| Crystal | Symmetry | Theory | Remark | Result |
|---|---|---|---|---|
| V₄SeS₇ | R3m | rev-vdW-DF2 | another spin order may be lower | total spin moment 2.65 μB per formula unit |
| CdBeGeO₄ | Pnma | hybrid DFT (HSE06) | - | net moment per formula unit 0.00 μB |